tetragonal lanthanum tetraboride [P4/mbm] / BLYP / cell volume V 230.4 Å³ / number of formula units Z 4
monoclinic ScBiO3 [Cc] / r2SCAN / unit cell volume 550.6 Å³ / number of atoms in the cell 40
chalcopyrite CdSnP2 [I-42d] / PBE / unit cell volume 425.5 Å³ / number of formula units Z 4
tetragonal LaB2C2 [P4/mbm] / r2SCAN+rVV10 / cell volume 115.5 Å³ / number of formula units Z 2
rhombohedral LiMgF3 [R3c] / r2SCAN / cell volume (hexagonal axes, 30 atoms) 295.8 Å³
trigonal In2PSb [P3m1] / MACE-MPA-0 (machine-learned potential) / volume of the unit cell 124.6 Å³ / number of formula units Z 1
monoclinic C4H10Cl4HfSe2 [P2_1] / r2SCAN+rVV10 / cell volume 619.1 Å³ / number of atoms in the cell 42
Rb2AgTaS4 [Fddd] / r2SCAN+rVV10 / unit cell volume 1857 Å³ / number of atoms in the cell 64
tetragonal Ag5Au3 [P4/mmm] / r2SCAN / volume of the unit cell (8 atoms) 139.1 Å³ / volume per atom 17.39 Å³
tetragonal Ca2PdIn8 [P4/mmm] / r2SCAN / volume of the unit cell 268.6 Å³ / number of atoms in the cell 11
orthorhombic Pt2CuZn [Cmmm] / LDA / volume of the conventional unit cell (8 atoms) 106.5 Å³
orthorhombic TaNbFe [Fmmm] / HSE06 / unit cell volume (Z = 8) 368.9 Å³
orthorhombic CaSrZr2O6 [Amm2] / rigid-ion Morse (force field) / unit cell volume 285.1 Å³ / number of atoms in the cell 20
orthorhombic HfMnGe [Pnma] / r2SCAN / unit cell volume 197.9 Å³ / number of formula units Z 4
rhombohedral AgAl4Si [R-3m] / PBEsol / unit cell volume (hexagonal axes) 325.8 Å³ / number of formula units Z 3
monoclinic CuAgSi4As6 [Cm] / PBEsol / unit cell volume (Z = 2) 509.3 Å³
tetragonal LaPt2SbAs [P4/nmm] / HSE12s / conventional cell volume (Z = 2) 210.5 Å³
hexagonal SrAu3Ga2 [P6/mmm] / LDA / unit cell volume 118.6 Å³ / number of formula units Z 1
monoclinic Cu2HgSiTe2Se2 [C2] / r2SCAN / volume of the unit cell (Z = 2) 402.9 Å³ / volume per atom 25.18 Å³
monoclinic Zn2MnPd2O8 [C2/m] / r2SCAN+U / cell volume V (Z = 2) 283.7 Å³
LiBiO3 [R-3] / r2SCAN / unit cell volume (hexagonal axes, 30 atoms) 370.7 Å³ / volume per atom 12.36 Å³
monoclinic Cs3KRb2Au3F3 [Cm] / r2SCAN / unit cell volume (Z = 2) 762.4 Å³
LaMnO3 [R-3c] / r2SCAN+U / unit cell volume (hexagonal axes, 30 atoms) 362.1 Å³
tetragonal Ti2WSi2 [P4/mbm] / PET-MAD-S 1.6 (machine-learned potential) / cell volume V 146.1 Å³ / number of atoms in the cell 10